formula, symmetry, functional, remark, result
ordered Mg0.75Zn0.25Se, Cmmm, PET-OMAD-S (machine-learned potential), -, unit cell volume (16 atoms) 316.4 Å³
Ba2ZrSnO6 (barium zirconium tin oxide), P4/mmm, HSE, -, unit cell volume 143.9 Å³; number of atoms in the cell 10
LiRuBi2O6 (lithium ruthenium bismuth oxide), R3, SevenNet-l3i5 (machine-learned potential), not the ground state, "unit cell volume (hexagonal axes, Z = 3) 394.7 Å³"
Rb2ScSbTe4, P2/m, GGA-PBEsol, -, unit cell volume (Z = 1) 277.9 Å³
La2Co2S5 (lanthanum cobalt sulfide), P-4m2, r²SCAN+rVV10, -, unit cell volume (Z = 8) 1603 Å³
NiWTe, P3m1, optB88-vdW, -, unit cell volume 54.48 Å³; number of atoms in the cell 3; volume per atom 18.16 Å³
TiBr2, R3m, optB88-vdW, -, unit cell volume (hexagonal axes) 209.3 Å³; number of formula units Z 3
WMoS3O, Imma, r²SCAN, -, unit cell volume 395.6 Å³; number of formula units Z 4
TaWSi (tantalum tungsten silicide), P-62m, r²SCAN, -, unit cell volume (9 atoms) 137.3 Å³
Ti-Ni compound Ti5Ni3, P4/mmm, r²SCAN+rVV10, -, unit cell volume 112.9 Å³; number of atoms in the cell 8; volume per atom 14.12 Å³
tantalum disilicide, I4/mmm, r²SCAN, -, unit cell volume 87.00 Å³; number of atoms in the cell 6
trippkeite copper(II) metaarsenite, -, vdW-DF3-opt2, -, unit cell volume (28 atoms) 418.3 Å³